* Au3Cu on AlGaN2(000-1): r²SCAN with HSE06 band edges (remark: this method failed its lab check) electron barrier 3.46 eV, hole barrier 0.72 eV
* Rh₃As₂ (P3̄m1): PBEsol+DMFT largest lasting moment of a d shell in the paramagnet 0.153 μB, largest instantaneous moment of a d shell 1.222 μB, mass enhancement of the quasiparticles 1.152
* LiGaSe₂ (Pna2₁): r²SCAN+D3 formation energy -1.06 eV per atom
* Y₂AcIn₃Te₆ (C2/m): r²SCAN+rVV10 formation energy -1.16 eV per atom
* AlTeSe₄ (P2/m): r²SCAN+rVV10 elastic constant (C46) -4.1 GPa
* MgGeAs₂ (I4̄2d): HSE06+D3 calculated least direct gap 1.78 eV, density 4.33 g/cm³, energy above competing phases 33 meV/atom
* Ba6RhAgAu (P-31c): r2SCAN meta-GGA mean Bader basin volume (Ba) 45.1 Å³, mean Bader basin volume (Rh) 45.7 Å³, mean Bader basin volume (Ag) 57.3 Å³, mean Bader basin volume (Au) 49.9 Å³
* C4H20MnN2O10S2 (P-1): r²SCAN+U+rVV10 electron effective mass 1.80 electron masses
* Pt₃Zn₄ (R3̄m): r2SCAN meta-GGA plasma frequency 6.30 eV, rms Fermi velocity 8.53 ×10⁵ m/s, resistivity times mean free path 11.0 ×10⁻¹⁶ Ω m², lowest plasma frequency 5.74 eV, highest plasma frequency 6.57 eV, resistivity times mean free path along best axis 10.1 ×10⁻¹⁶ Ω m²
* MgMn₃(P₂O₇)₂ (P2₁/c): r²SCAN+U other spins edge below the valence band top 0.29 eV, other spins edge above the conduction band bottom 0.18 eV
* Pt₃In (R3̄m): r2SCAN meta-GGA lattice constant a 5.679 Å, lattice constant c 6.950 Å, density 17.97 g/cm³, mean distance to the nearest neighbour 2.838 Å, mean distance from In to its 12 nearest neighbours 2.839 Å; vs observed: Pt3In (yixunite, Pm-3m): density = 18.33 g/cm³
* Ti₆WGa₅ (C2/m): r2SCAN meta-GGA resistivity times mean free path along worst axis 22.9 ×10⁻¹⁶ Ω m²
* Li₃In(BO₃)₂ (P2₁/c): r2SCAN meta-GGA field gradient Vzz (In) 2.65 ×10²¹ V/m², field gradient's asymmetry (In) 0.90, quadrupole coupling size (In) 49.5 MHz, highest NQR line (In) 7.68 MHz
* Y3Pt2CuIn3 (P-62m): r2SCAN meta-GGA (remark: metallic, and in good metals electrons carry most of the heat) bulk over shear modulus 2.26, longitudinal sound speed 4.16 km/s, transverse sound speed 2.20 km/s, mean sound speed 2.45 km/s, Debye temperature 264 K, minimum lattice thermal conductivity 0.62 W/(m K)
* ScTiCoIr (F4̄3m): r²SCAN + spin-orbit coupling orbital moments (spins along a, Sc) -0.011 μB, orbital moments (spins along a, Ti) -0.030 μB, orbital moments (spins along a, Co) 0.033 μB, orbital moments (spins along a, Ir) 0.020 μB
* BaPd2In (Pmmn): DFT-LDA density 8.02 g/cm³, energy above competing phases 30 meV/atom, states at Fermi level 0.36 per eV per atom
* LiPaAt₆ (C2): r²SCAN+rVV10 energy above hull 0.0 meV/atom, density 7.20 g/cm³, formation energy with spin-orbit coupling -0.787 eV/atom
* CeMgNi₂As₂ (P3̄m1): r2SCAN meta-GGA nearest neighbours (Ni–As) 2.40 Å, nearest neighbours (Mg–Ni) 2.66 Å, nearest neighbours (Ce–As) 3.04 Å
* R-3c PrAlO3(10-14) on F-43m TmNiSb(110): r²SCAN+rVV10 with HSE06 band edges (remark: 4f levels left out) valence offset (film less substrate) -4.34 eV, conduction offset (film less substrate) 0.72 eV
* FeO(111̄) (C2/c), O termination above 2 Fe, from the bulk band edges: r²SCAN+U surface electron affinity 4.02 eV
* Sr₂MnSn₂O₈ (C2/m), calculated at 600 K: r²SCAN+U frequency below which heat is carried in 100 nm grains (50%) 71 cm-1, frequency below which heat is carried in 100 nm grains (90%) 181 cm-1
* alpha-Ta₂C (P3̄m1): v2-sregTM (remark: doubtful) mean Fermi velocity 4.267 10⁵ m/s
* VFeZn (P3m1): r2SCAN meta-GGA mean interband ε2 from 800 to 2500 nm 36
* I4̄3d Th₃P₄ (110)/P3₂21 SiO₂ (011̄1) interface: r²SCAN+rVV10 shortest distance across 2.15 Å